| Compound | Space group | Functional | Result |
|---|---|---|---|
| orthorhombic Sr2Al2O5 | Pbca | Boltzmann equation in r²SCAN | off-diagonal share of the lattice thermal conductivity at room temperature from r2SCAN Boltzmann transport 18.66 %; mean relative phonon linewidth at room temperature (r2SCAN) 2.4 % |
| Ga4GeSb2S | I-42m | Boltzmann equation in r²SCAN+rVV10 | off-diagonal share of the lattice thermal conductivity at room temperature from r2SCAN Boltzmann transport 1.34 %; max-to-min anisotropy ratio of the phonon thermal conductivity at room temperature from r²SCAN BTE calculations 1.11; lattice contribution to the thermal conductivity along the least conducting axis at room temperature, calculated by solving the BTE with the r²SCAN functional 8.05 W m⁻¹ K⁻¹; average relative linewidth ⟨Γ/ω⟩ at room temperature from the r2SCAN phonon Boltzmann equation 1.22 %; κl,avg (300 K, phonon BTE, r2SCAN) 8.62 W m⁻¹ K⁻¹ |
| GeSiO3 | R-3 | Boltzmann equation in r²SCAN+rVV10 | off-diagonal share of the lattice thermal conductivity at room temperature from r2SCAN Boltzmann transport 1.90 %; max-to-min anisotropy ratio of the phonon thermal conductivity at room temperature from r²SCAN BTE calculations 4.39; lattice contribution to the thermal conductivity along the least conducting axis at room temperature, calculated by solving the BTE with the r²SCAN functional 6.42 W m⁻¹ K⁻¹; average relative linewidth ⟨Γ/ω⟩ at room temperature from the r2SCAN phonon Boltzmann equation 1.64 %; κl,avg (300 K, phonon BTE, r2SCAN) 20.91 W m⁻¹ K⁻¹ |
| cubic Zn2Ge3O8 | P4332 | Boltzmann equation in r²SCAN | off-diagonal share of the lattice thermal conductivity at room temperature from r2SCAN Boltzmann transport 4.65 %; max-to-min anisotropy ratio of the phonon thermal conductivity at room temperature from r²SCAN BTE calculations 1.00; lattice contribution to the thermal conductivity along the least conducting axis at room temperature, calculated by solving the BTE with the r²SCAN functional 10.97 W m⁻¹ K⁻¹; average relative linewidth ⟨Γ/ω⟩ at room temperature from the r2SCAN phonon Boltzmann equation 1.44 %; κl,avg at room temperature (r²SCAN) 11.0 W m⁻¹ K⁻¹ |
| orthorhombic DyMoB4 | Pbam | Boltzmann equation in r²SCAN | off-diagonal share of the lattice thermal conductivity at room temperature from r2SCAN Boltzmann transport 0.86 %; max-to-min anisotropy ratio of the phonon thermal conductivity at room temperature from r²SCAN BTE calculations 1.29; lattice contribution to the thermal conductivity along the least conducting axis at room temperature, calculated by solving the BTE with the r²SCAN functional 28.18 W m⁻¹ K⁻¹; average relative linewidth ⟨Γ/ω⟩ at room temperature from the r2SCAN phonon Boltzmann equation 0.38 %; κl,avg at room temperature (r²SCAN) 31.6 W m⁻¹ K⁻¹ |
| stannite Cu2HgSiTe4 | - | Boltzmann equation in r²SCAN+rVV10 | off-diagonal share of the lattice thermal conductivity at room temperature from r2SCAN Boltzmann transport 3.21 %; max-to-min anisotropy ratio of the phonon thermal conductivity at room temperature from r²SCAN BTE calculations 1.27; lattice contribution to the thermal conductivity along the least conducting axis at room temperature, calculated by solving the BTE with the r²SCAN functional 2.21 W m⁻¹ K⁻¹; average relative linewidth ⟨Γ/ω⟩ at room temperature from the r2SCAN phonon Boltzmann equation 2.16 %; mean phonon thermal conductivity κph at room temperature calculated using r2SCAN with van der Waals corrections 2.61 W m⁻¹ K⁻¹ |
| monoclinic Mn3GeO8 | C2/m | Boltzmann equation in r²SCAN | off-diagonal share of the lattice thermal conductivity at room temperature from r2SCAN Boltzmann transport 1.20 %; average relative linewidth ⟨Γ/ω⟩ at room temperature from the r2SCAN phonon Boltzmann equation 0.76 % |
| trigonal La3Ga3Al2SnO14 | P321 | Boltzmann equation in r²SCAN | off-diagonal share of the lattice thermal conductivity at room temperature from r2SCAN Boltzmann transport 46.00 %; lattice thermal conductivity anisotropy κ_max/κ_min at room temperature (r2SCAN) 1.6; κ_lat along the lowest-conductivity axis (T = 300 K, r²SCAN) 1.10 W m⁻¹ K⁻¹; mean relative phonon linewidth at room temperature (r2SCAN) 4.6 %; κl,avg (300 K, phonon BTE, r2SCAN) 1.33 W m⁻¹ K⁻¹ |
| rhombohedral ordered CaTe0.5S0.5 | R3m | Boltzmann equation in r²SCAN+rVV10 | off-diagonal share of the lattice thermal conductivity at room temperature from r2SCAN Boltzmann transport 2.42 %; max-to-min anisotropy ratio of the phonon thermal conductivity at room temperature from r²SCAN BTE calculations 2.96; lattice contribution to the thermal conductivity along the least conducting axis at room temperature, calculated by solving the BTE with the r²SCAN functional 1.25 W m⁻¹ K⁻¹; average relative linewidth ⟨Γ/ω⟩ at room temperature from the r2SCAN phonon Boltzmann equation 2.21 %; κl,avg (300 K, phonon BTE, r2SCAN) 2.88 W m⁻¹ K⁻¹; orientationally averaged lattice contribution to the thermal conductivity for a crystallite size of 20 nm at room temperature (vdW-corrected r2SCAN) 1.82 W m⁻¹ K⁻¹ |
| Cu2HgSiTe3S | Cm | Boltzmann equation in r²SCAN+rVV10 | off-diagonal share of the lattice thermal conductivity at room temperature from r2SCAN Boltzmann transport 5.97 %; max-to-min anisotropy ratio of the phonon thermal conductivity at room temperature from r²SCAN BTE calculations 1.48; lattice contribution to the thermal conductivity along the least conducting axis at room temperature, calculated by solving the BTE with the r²SCAN functional 1.00 W m⁻¹ K⁻¹; average relative linewidth ⟨Γ/ω⟩ at room temperature from the r2SCAN phonon Boltzmann equation 3.63 %; κl,avg (300 K, phonon BTE, r2SCAN) 1.28 W m⁻¹ K⁻¹ |
| orthorhombic CaCd3O4 | Cmmm | Boltzmann equation in r²SCAN | off-diagonal share of the lattice thermal conductivity at room temperature from r2SCAN Boltzmann transport 5.00 %; max-to-min anisotropy ratio of the phonon thermal conductivity at room temperature from r²SCAN BTE calculations 1.36; lattice contribution to the thermal conductivity along the least conducting axis at room temperature, calculated by solving the BTE with the r²SCAN functional 7.36 W m⁻¹ K⁻¹; average relative linewidth ⟨Γ/ω⟩ at room temperature from the r2SCAN phonon Boltzmann equation 4.40 %; κl,avg (300 K, phonon BTE, r2SCAN) 8.35 W m⁻¹ K⁻¹; mean phonon thermal conductivity κph at room temperature and 20 nm grain size calculated with the r2SCAN functional 2.9 W m⁻¹ K⁻¹ |
| rhombohedral MgSb2Te4 | R-3m | Boltzmann equation in r²SCAN+rVV10 | off-diagonal share of the lattice thermal conductivity at room temperature from r2SCAN Boltzmann transport 10.34 %; max-to-min anisotropy ratio of the phonon thermal conductivity at room temperature from r²SCAN BTE calculations 3.00; lattice contribution to the thermal conductivity along the least conducting axis at room temperature, calculated by solving the BTE with the r²SCAN functional 0.64 W m⁻¹ K⁻¹; average relative linewidth ⟨Γ/ω⟩ at room temperature from the r2SCAN phonon Boltzmann equation 3.80 %; κl,avg (300 K, phonon BTE, r2SCAN) 1.49 W m⁻¹ K⁻¹ |
| Mg2In2S5 | P-3m1 | Boltzmann equation in r²SCAN+rVV10 | off-diagonal share of the lattice thermal conductivity at room temperature from r2SCAN Boltzmann transport 3.00 %; max-to-min anisotropy ratio of the phonon thermal conductivity at room temperature from r²SCAN BTE calculations 5.90; lattice contribution to the thermal conductivity along the least conducting axis at room temperature, calculated by solving the BTE with the r²SCAN functional 1.34 W m⁻¹ K⁻¹; average relative linewidth ⟨Γ/ω⟩ at room temperature from the r2SCAN phonon Boltzmann equation 2.40 %; mean lattice contribution to the thermal conductivity at room temperature in r2SCAN (r2SCAN+vdW for layered and chain materials) 5.70 W m⁻¹ K⁻¹ |
| cubic Na2MgSi | F-43m | Boltzmann equation in r²SCAN+rVV10 | off-diagonal share of the lattice thermal conductivity at room temperature from r2SCAN Boltzmann transport 13.18 %; max-to-min anisotropy ratio of the phonon thermal conductivity at room temperature from r²SCAN BTE calculations 1.00; lattice contribution to the thermal conductivity along the least conducting axis at room temperature, calculated by solving the BTE with the r²SCAN functional 1.94 W m⁻¹ K⁻¹; average relative linewidth ⟨Γ/ω⟩ at room temperature from the r2SCAN phonon Boltzmann equation 4.00 %; κl,avg (300 K, phonon BTE, r2SCAN) 1.94 W m⁻¹ K⁻¹ |
| GePo2O6 | P21/c | Boltzmann equation in r²SCAN | off-diagonal share of the lattice thermal conductivity at room temperature from r2SCAN Boltzmann transport 5.61 %; max-to-min anisotropy ratio of the phonon thermal conductivity at room temperature from r²SCAN BTE calculations 2.55; lattice contribution to the thermal conductivity along the least conducting axis at room temperature, calculated by solving the BTE with the r²SCAN functional 2.87 W m⁻¹ K⁻¹; average relative linewidth ⟨Γ/ω⟩ at room temperature from the r2SCAN phonon Boltzmann equation 1.66 %; κl,avg at room temperature (r²SCAN) 4.53 W m⁻¹ K⁻¹ |
| orthorhombic Ba2Sc2O5 | Pbam | Boltzmann equation in r²SCAN | off-diagonal share of the lattice thermal conductivity at room temperature from r2SCAN Boltzmann transport 10.80 %; max-to-min anisotropy ratio of the phonon thermal conductivity at room temperature from r²SCAN BTE calculations 1.24; lattice contribution to the thermal conductivity along the least conducting axis at room temperature, calculated by solving the BTE with the r²SCAN functional 3.85 W m⁻¹ K⁻¹; average relative linewidth ⟨Γ/ω⟩ at room temperature from the r2SCAN phonon Boltzmann equation 2.46 %; κl,avg at room temperature (r²SCAN) 4.19 W m⁻¹ K⁻¹ |